Simulation summary

Calculations on Ca2Rh3Pt2B4 in Fmmm with r2SCAN+rVV10 yield a conventional cell volume (Z = 4) of 610.4 Å³ and a volume per atom of 13.87 Å³. Calculations on CoPd2Ni5Si8 in Pm with DFT (PBEsol) yield a conventional cell volume (16 atoms) of 199.3 Å³ and a volume per atom of 12.46 Å³. With PET-OMAD-S (machine-learned potential), we obtain for Ag2TeS in Cmc21, #36 a conventional cell volume of 377.9 Å³ and a number of formula units Z of 4. Calculations on TaHfSe4 in C2/m, #12 with PBE+D3(BJ) yield a conventional cell volume (12 atoms) of 268.8 Å³.